DFT results

crystal, functional, remark, result
a-Y40O60 (at.%), r2SCAN+rVV10, a learned potential made the glass; this method failed its lab check; its conductivities tend to be low, thermal conductivity at 100 K from Allen-Feldman theory 0.506 W m-1 K-1; thermal conductivity at 150 K from Allen-Feldman theory 0.686 W m-1 K-1; thermal conductivity at 200 K from Allen-Feldman theory 0.801 W m-1 K-1; thermal conductivity at 250 K from Allen-Feldman theory 0.875 W m-1 K-1; thermal conductivity at 400 K from Allen-Feldman theory 0.980 W m-1 K-1; thermal conductivity at 500 K from Allen-Feldman theory 1.01 W m-1 K-1
a-(SiO2)0.625(Al2O3)0.25(GeO2)0.125, r2SCAN+rVV10, a learned potential made the glass; this method failed its lab check; its conductivities tend to be low, thermal conductivity at 600 K from Allen-Feldman theory 1.13 W m-1 K-1
a-Si0.84Sr0.16O0.349N0.994, r2SCAN+rVV10, a learned potential made the glass; this method failed its lab check; its conductivities tend to be low, thermal conductivity at 600 K from Allen-Feldman theory 1.18 W m-1 K-1
"a-Si45N15H40 (at.%, ρ = 2.065 g/cm³)", r2SCAN+rVV10, a learned potential made the glass; this method failed its lab check; its conductivities tend to be low, thermal conductivity at 600 K from Allen-Feldman theory 0.678 W m-1 K-1